Calculated properties

Calculations on LaPN2 (C2/c, No. 15) (temperature: 600 K) with DFT-r2SCAN yield a lattice thermal conductivity within one 100 nm grain (a) of 2.0 W/(m K), a lattice thermal conductivity within one 100 nm grain (b) of 1.6 W/(m K) and a lattice thermal conductivity within one 100 nm grain (c) of 2.1 W/(m K). With r²SCAN+U, we obtain for TiVO3 (R-3) (at 300 K) a lattice thermal conductivity within one 100 nm grain (a) of 8.6 W/(m K), a lattice thermal conductivity within one 100 nm grain (b) of 8.6 W/(m K) and a lattice thermal conductivity within one 100 nm grain (c) of 10 W/(m K). Calculations on NdSBr (P2_1/c, No. 14) (temperature: 600 K) with r²SCAN+rVV10 yield a lattice thermal conductivity within one 100 nm grain (a) of 0.67 W/(m K), a lattice thermal conductivity within one 100 nm grain (b) of 1.1 W/(m K) and a lattice thermal conductivity within one 100 nm grain (c) of 1.0 W/(m K). With DFT-r2SCAN, we obtain for Y3InO6 (Cmc2_1, No. 36) (temperature: 300 K) a lattice thermal conductivity within one 100 nm grain (a) of 2.5 W/(m K), a lattice thermal conductivity within one 100 nm grain (b) of 2.4 W/(m K) and a lattice thermal conductivity within one 100 nm grain (c) of 3.5 W/(m K). Calculations on zinc orthosilicate (I-42m, No. 121) (temperature: 300 K) with DFT-r2SCAN yield a lattice thermal conductivity within one 100 nm grain (a) of 7.9 W/(m K), a lattice thermal conductivity within one 100 nm grain (b) of 7.9 W/(m K) and a lattice thermal conductivity within one 100 nm grain (c) of 10 W/(m K). With DFT-r2SCAN, we obtain for CaZnP (C2/m, No. 12) (temperature: 600 K) a lattice thermal conductivity within one 100 nm grain (a) of 2.5 W/(m K), a lattice thermal conductivity within one 100 nm grain (b) of 2.0 W/(m K) and a lattice thermal conductivity within one 100 nm grain (c) of 1.6 W/(m K). With DFT-r2SCAN, we obtain for Hf3SnO8 (P2) (at 300 K) a lattice thermal conductivity within one 100 nm grain (a) of 7.3 W/(m K), a lattice thermal conductivity within one 100 nm grain (b) of 5.2 W/(m K) and a lattice thermal conductivity within one 100 nm grain (c) of 7.9 W/(m K). With DFT-r2SCAN, we obtain for Zn2NI (Pnma, No. 62) (temperature: 300 K) a lattice thermal conductivity within one 100 nm grain (a) of 1.5 W/(m K), a lattice thermal conductivity within one 100 nm grain (b) of 1.8 W/(m K) and a lattice thermal conductivity within one 100 nm grain (c) of 1.3 W/(m K). With DFT-r2SCAN, we obtain for hexagonal YPO4 (P6222) (at 300 K) a lattice thermal conductivity within one 100 nm grain (a) of 2.5 W/(m K), a lattice thermal conductivity within one 100 nm grain (b) of 2.5 W/(m K) and a lattice thermal conductivity within one 100 nm grain (c) of 4.0 W/(m K). Calculations on AgPtIrO6 (P-31c) (at 600 K) with DFT-r2SCAN (remark: metallic, and in good metals electrons carry most of the heat; the lattice part leaves out scattering by electrons, so may be too high) yield a lattice thermal conductivity within one 100 nm grain (a) of 4.8 W/(m K), a lattice thermal conductivity within one 100 nm grain (b) of 4.8 W/(m K) and a lattice thermal conductivity within one 100 nm grain (c) of 1.4 W/(m K). With DFT-r2SCAN, we obtain for LaYO2Te (I4mm, No. 107) (temperature: 600 K) a lattice thermal conductivity within one 100 nm grain (a) of 2.9 W/(m K), a lattice thermal conductivity within one 100 nm grain (b) of 2.9 W/(m K) and a lattice thermal conductivity within one 100 nm grain (c) of 0.91 W/(m K). Calculations on NiTeO4 (P21/c) (at 600 K) with r²SCAN+U yield a lattice thermal conductivity within one 100 nm grain (a) of 5.3 W/(m K), a lattice thermal conductivity within one 100 nm grain (b) of 6.0 W/(m K) and a lattice thermal conductivity within one 100 nm grain (c) of 8.0 W/(m K). Calculations on Cs2Gd6N2Te7 (C2/m) (at 600 K) with r²SCAN+rVV10 yield a lattice thermal conductivity within one 100 nm grain (a) of 0.29 W/(m K), a lattice thermal conductivity within one 100 nm grain (b) of 0.87 W/(m K) and a lattice thermal conductivity within one 100 nm grain (c) of 0.32 W/(m K). With DFT-r2SCAN, we obtain for cobalt arsenide sulfide (Pmn2_1, No. 31) (temperature: 300 K) a lattice thermal conductivity within one 100 nm grain (a) of 23 W/(m K), a lattice thermal conductivity within one 100 nm grain (b) of 16 W/(m K) and a lattice thermal conductivity within one 100 nm grain (c) of 21 W/(m K). Calculations on SrCu2(TeO3)2Cl2 (P21) (at 600 K) with DFT-r2SCAN yield a lattice thermal conductivity within one 100 nm grain (a) of 0.88 W/(m K), a lattice thermal conductivity within one 100 nm grain (b) of 0.82 W/(m K) and a lattice thermal conductivity within one 100 nm grain (c) of 0.88 W/(m K). With DFT-r2SCAN, we obtain for Hg2SnSiP4 (I-4) (at 300 K) a lattice thermal conductivity within one 100 nm grain (a) of 1.1 W/(m K), a lattice thermal conductivity within one 100 nm grain (b) of 1.1 W/(m K) and a lattice thermal conductivity within one 100 nm grain (c) of 0.89 W/(m K). Calculations on perovskite PrRhO3 (temperature: 300 K) with DFT-r2SCAN yield a lattice thermal conductivity within one 100 nm grain (a) of 5.4 W/(m K), a lattice thermal conductivity within one 100 nm grain (b) of 4.8 W/(m K) and a lattice thermal conductivity within one 100 nm grain (c) of 4.8 W/(m K). With DFT-r2SCAN, we obtain for CaGa4O7 (C2/c, No. 15) (temperature: 300 K) a lattice thermal conductivity within one 100 nm grain (a) of 4.1 W/(m K), a lattice thermal conductivity within one 100 nm grain (b) of 3.7 W/(m K) and a lattice thermal conductivity within one 100 nm grain (c) of 6.7 W/(m K). With DFT-r2SCAN, we obtain for manganese(II) carbodiimide (R-3m, No. 166) (temperature: 600 K) a lattice thermal conductivity within one 100 nm grain (a) of 3.1 W/(m K), a lattice thermal conductivity within one 100 nm grain (b) of 3.1 W/(m K) and a lattice thermal conductivity within one 100 nm grain (c) of 4.8 W/(m K). With r²SCAN+rVV10, we obtain for Rb2Pt3S4 (Fmmm) (at 300 K) a lattice thermal conductivity within one 100 nm grain (a) of 3.1 W/(m K), a lattice thermal conductivity within one 100 nm grain (b) of 2.6 W/(m K) and a lattice thermal conductivity within one 100 nm grain (c) of 0.46 W/(m K). Calculations on Zn2Ge2AsP3 (C2) (at 300 K) with DFT-r2SCAN yield a lattice thermal conductivity within one 100 nm grain (a) of 8.2 W/(m K), a lattice thermal conductivity within one 100 nm grain (b) of 8.4 W/(m K) and a lattice thermal conductivity within one 100 nm grain (c) of 8.8 W/(m K). Calculations on Ga2TeSe2 (I4_1md, No. 109) (temperature: 300 K) with r²SCAN+rVV10 yield a lattice thermal conductivity within one 100 nm grain (a) of 1.7 W/(m K), a lattice thermal conductivity within one 100 nm grain (b) of 1.7 W/(m K) and a lattice thermal conductivity within one 100 nm grain (c) of 1.3 W/(m K). Calculations on K2PtS2 (Immm, No. 71) (temperature: 300 K) with DFT-r2SCAN yield a lattice thermal conductivity within one 100 nm grain (a) of 6.3 W/(m K), a lattice thermal conductivity within one 100 nm grain (b) of 1.2 W/(m K) and a lattice thermal conductivity within one 100 nm grain (c) of 1.3 W/(m K). With r²SCAN+U, we obtain for Ni2Ge3O8 (C2/m, No. 12) (temperature: 300 K) a lattice thermal conductivity within one 100 nm grain (a) of 5.7 W/(m K), a lattice thermal conductivity within one 100 nm grain (b) of 11 W/(m K) and a lattice thermal conductivity within one 100 nm grain (c) of 11 W/(m K).